Calculated properties

Within DFT (r2SCAN), BaRu4Sb12 in Im-3 is found to have a magnetic moment of 0.00 μ_B/atom.
Be2CrF6 in C2/c, #15 was studied in r2SCAN+rVV10, where its magnetic moment equals 0.00 μ_B/atom.
Within DFT-PBEsol, lithium hexafluorogallate (Li3GaF6) in R3, #146 is found to have a magnetic moment of 0.00 μ_B/atom.
RbPmF4 in P4/mmm was studied in DFT (r2SCAN) (remark: 4f moments left out), where its magnetic moment equals 0.00 μ_B/atom.
Within r2SCAN+rVV10, PdBi2 in P-3m1, #164 is found to have a magnetic moment of 0.00 μ_B/atom.
Pt3Tl2Pb in P6/mmm, #191 was studied in DFT-PBE, where its magnetic moment equals 0.00 μ_B/atom.
Fe2WO6 in P42/mnm, #136 was studied in DFT-PBE, where its magnetic moment equals 0.00 μ_B/atom.
Within DFT-PBE, Nb6Si2B in P-62m, #189 is found to have a magnetic moment of 0.00 μ_B/atom.
Within DFT (r2SCAN), ZrTcP in P-62m is found to have a magnetic moment of 0.00 μ_B/atom.
Within DFT (r2SCAN), MgPt in Pm-3m, #221 is found to have a magnetic moment of 0.00 μ_B/atom.
Within r2SCAN+U, SrCo(TeO3)2 in P21/c, #14 is found to have a magnetic moment of 0.00 μ_B/atom.
YGaAl in P-6m2, #187 was studied in DFT (r2SCAN), where its magnetic moment equals 0.00 μ_B/atom.